DFT results

TaRuCoGa in P-42m was studied in r²SCAN (remark: doubtful: it includes the strain energy of another functional's geometry), where its energy relative to the F-43m order equals -22.77 meV/atom.

A (111)-oriented surface of ScTiFe$_4$ in F-43m (outermost layer Sc, subsurface Fe) was studied in r²SCAN, where its work function equals 3.42 eV.